Calculated properties

Experimentally, Ag (Fm-3m) has a shear modulus of 30.3 GPa (293 K, isotropic aggregate) and a Young's modulus of 82.7 GPa (isotropic). According to r2SCAN, 4H hexagonal Ag has a modulus of rigidity (G) of 29 GPa and a modulus of elasticity in tension of 80 GPa. According to r2SCAN, Hf3Pd2AuAl3 [P-62m] has a modulus of rigidity (G) of 54.1 GPa, a modulus of elasticity in tension of 145 GPa, a Poisson ratio (ν) of 0.34, a crystal density of 10.7 g/cc, a bulk modulus (K) of 152 GPa and a Ranganathan–Ostoja-Starzewski anisotropy index of 2.1. At the r2SCAN level, Rb2Zn5As4 [Cmcm] shows a modulus of rigidity (G) of 32 GPa and a modulus of elasticity in tension of 79 GPa. According to r2SCAN, GaPt5Zr [P4/mmm] has a modulus of rigidity (G) of 89.1 GPa, a modulus of elasticity in tension of 235 GPa, a Poisson ratio (ν) of 0.32, a crystal density of 16.5 g/cc, a bulk modulus (K) of 212 GPa and a Ranganathan–Ostoja-Starzewski anisotropy index of 0.24. At the r2SCAN level, ordered Hf0.4Zr0.4Ti0.2 [Cmcm] shows a modulus of rigidity (G) of 45 GPa and a modulus of elasticity in tension of 117 GPa. At the r2SCAN level, Al2Cu3Sc [P6_3/mmc] shows a modulus of rigidity (G) of 68.5 GPa, a modulus of elasticity in tension of 172 GPa, a Poisson ratio (ν) of 0.26, a crystal density of 5.53 g/cc, a bulk modulus (K) of 117 GPa and a Ranganathan–Ostoja-Starzewski anisotropy index of 0.08. At the r2SCAN level, GaCuTi6 [P4/mmm] shows a modulus of rigidity (G) of 54.4 GPa, a modulus of elasticity in tension of 141 GPa, a Poisson ratio (ν) of 0.30, a crystal density of 5.49 g/cc, a bulk modulus (K) of 115 GPa and a Ranganathan–Ostoja-Starzewski anisotropy index of 0.38. According to r2SCAN, Sc2Ir5Sn [Pbam] has a modulus of rigidity (G) of 115 GPa, a modulus of elasticity in tension of 295 GPa, a Poisson ratio (ν) of 0.28, a crystal density of 15.4 g/cc, a bulk modulus (K) of 228 GPa and a Ranganathan–Ostoja-Starzewski anisotropy index of 0.43. At the r2SCAN level, Hf3RhS6 [R-3] shows a modulus of rigidity (G) of 45.8 GPa, a modulus of elasticity in tension of 113 GPa, a Poisson ratio (ν) of 0.23, a crystal density of 7.03 g/cc, a bulk modulus (K) of 70.6 GPa and a Ranganathan–Ostoja-Starzewski anisotropy index of 0.31. At the r2SCAN level, ordered W0.375Mo0.625 [Pmm2] shows a modulus of rigidity (G) of 139 GPa, a modulus of elasticity in tension of 360 GPa, a Poisson ratio (ν) of 0.29, a crystal density of 13.6 g/cc, a bulk modulus (K) of 290 GPa and a Ranganathan–Ostoja-Starzewski anisotropy index of 0.13. At the r2SCAN level, Er5NiPb3 [P63/mcm] shows a modulus of rigidity (G) of 37.8 GPa, a modulus of elasticity in tension of 95.4 GPa, a Poisson ratio (ν) of 0.26, a crystal density of 10.8 g/cc, a bulk modulus (K) of 64.8 GPa and a Ranganathan–Ostoja-Starzewski anisotropy index of 0.13. At the r2SCAN level, Mg5ZrAu4 [P4/mmm] shows a modulus of rigidity (G) of 37.1 GPa, a modulus of elasticity in tension of 97.2 GPa, a Poisson ratio (ν) of 0.31, a crystal density of 8.97 g/cc, a bulk modulus (K) of 85.2 GPa and a Ranganathan–Ostoja-Starzewski anisotropy index of 1.5. According to r2SCAN, Mo16Ta2H3Te24 [P-1] has a modulus of rigidity (G) of 17 GPa and a modulus of elasticity in tension of 45 GPa. According to PBEsol, Mo5B6 [Cmmm] has a modulus of rigidity (G) of 203 GPa and a modulus of elasticity in tension of 506 GPa. At the r²SCAN+U level, Cu2NiSiO4 [P2/m] shows a modulus of rigidity (G) of 74 GPa and a modulus of elasticity in tension of 197 GPa. According to r2SCAN, Ba2IrPd3Sn4 [P-4m2] has a modulus of rigidity (G) of 19.1 GPa, a modulus of elasticity in tension of 53.1 GPa, a Poisson ratio (ν) of 0.39, a crystal density of 8.65 g/cc, a bulk modulus (K) of 78.1 GPa and a Ranganathan–Ostoja-Starzewski anisotropy index of 0.86. At the r2SCAN level, Ga2ZnRh4Sc [P4/mmm] shows a modulus of rigidity (G) of 90.2 GPa, a modulus of elasticity in tension of 234 GPa, a Poisson ratio (ν) of 0.30, a crystal density of 9.78 g/cc, a bulk modulus (K) of 194 GPa and a Ranganathan–Ostoja-Starzewski anisotropy index of 0.03. According to r2SCAN, In3Zn2Sr3 [Cmcm] has a modulus of rigidity (G) of 21.5 GPa, a modulus of elasticity in tension of 54.2 GPa, a Poisson ratio (ν) of 0.26, a crystal density of 5.31 g/cc, a bulk modulus (K) of 37.2 GPa and a Ranganathan–Ostoja-Starzewski anisotropy index of 0.25. At the r2SCAN level, La2Ta2O5Se2 [I4/mmm] shows a modulus of rigidity (G) of 54.1 GPa, a modulus of elasticity in tension of 138 GPa, a Poisson ratio (ν) of 0.28, a crystal density of 7.44 g/cc, a bulk modulus (K) of 96.6 GPa and a Ranganathan–Ostoja-Starzewski anisotropy index of 1.0. According to r2SCAN, ordered Mg0.5Zn0.5Pd2 [C2/m] has a modulus of rigidity (G) of 48.3 GPa, a modulus of elasticity in tension of 130 GPa, a Poisson ratio (ν) of 0.35, a crystal density of 9.69 g/cc, a bulk modulus (K) of 144 GPa and a Ranganathan–Ostoja-Starzewski anisotropy index of 2.5. According to r2SCAN, BiRh3Ca2 [R-3m] has a modulus of rigidity (G) of 43.7 GPa, a modulus of elasticity in tension of 116 GPa, a Poisson ratio (ν) of 0.32, a crystal density of 8.36 g/cc, a bulk modulus (K) of 109 GPa and a Ranganathan–Ostoja-Starzewski anisotropy index of 0.71. At the r2SCAN level, Zr2HfGe2 [P4/mbm] shows a modulus of rigidity (G) of 88.8 GPa, a modulus of elasticity in tension of 218 GPa, a Poisson ratio (ν) of 0.23, a crystal density of 8.73 g/cc, a bulk modulus (K) of 134 GPa and a Ranganathan–Ostoja-Starzewski anisotropy index of 0.21. At the r2SCAN level, MgRh6SiAs3 [P-6m2] shows a modulus of rigidity (G) of 66.5 GPa, a modulus of elasticity in tension of 179 GPa, a Poisson ratio (ν) of 0.35, a crystal density of 9.11 g/cc, a bulk modulus (K) of 198 GPa and a Ranganathan–Ostoja-Starzewski anisotropy index of 0.16. According to r2SCAN, KAlO4Te [Cmc2_1] has a modulus of rigidity (G) of 17 GPa and a modulus of elasticity in tension of 42 GPa. At the r2SCAN level, Sc5S7 [C2/m] shows a modulus of rigidity (G) of 47 GPa and a modulus of elasticity in tension of 121 GPa. According to r2SCAN, Pd6ZrMg [P4/mmm] has a modulus of rigidity (G) of 58.9 GPa, a modulus of elasticity in tension of 157 GPa, a Poisson ratio (ν) of 0.33, a crystal density of 10 g/cc, a bulk modulus (K) of 159 GPa and a Ranganathan–Ostoja-Starzewski anisotropy index of 1.4. According to r²SCAN+rVV10, Ba8Sb5S [I-4] has a modulus of rigidity (G) of 15.8 GPa, a modulus of elasticity in tension of 40.2 GPa, a Poisson ratio (ν) of 0.28, a crystal density of 5.25 g/cc, a bulk modulus (K) of 29.9 GPa and a Ranganathan–Ostoja-Starzewski anisotropy index of 0.65. According to r2SCAN, Cu2BaS2 [I4/mmm] has a modulus of rigidity (G) of 32.1 GPa, a modulus of elasticity in tension of 84.0 GPa, a Poisson ratio (ν) of 0.31, a crystal density of 5.71 g/cc, a bulk modulus (K) of 72.6 GPa and a Ranganathan–Ostoja-Starzewski anisotropy index of 0.55. At the PBEsol level, Sc4HfN4 [R-3m] shows a modulus of rigidity (G) of 99 GPa and a modulus of elasticity in tension of 248 GPa. According to r2SCAN, Co3Er2Si5 [C2/c] has a modulus of rigidity (G) of 94 GPa and a modulus of elasticity in tension of 235 GPa. In the lab, YbSi2 (P6/mmm) shows a density of 7.54 g/cm³ (hexagonal). At the r2SCAN level, YbSi2 [P6/mmm] shows a modulus of rigidity (G) of 39.8 GPa, a modulus of elasticity in tension of 103 GPa, a Poisson ratio (ν) of 0.29, a crystal density of 6.95 g/cc, a bulk modulus (K) of 75.1 GPa and a Ranganathan–Ostoja-Starzewski anisotropy index of 1.8. At the r2SCAN level, Sc2Ir2Ga3Ge [Cm] shows a modulus of rigidity (G) of 49.3 GPa, a modulus of elasticity in tension of 132 GPa, a Poisson ratio (ν) of 0.34, a crystal density of 9.42 g/cc, a bulk modulus (K) of 131 GPa and a Ranganathan–Ostoja-Starzewski anisotropy index of 1.5.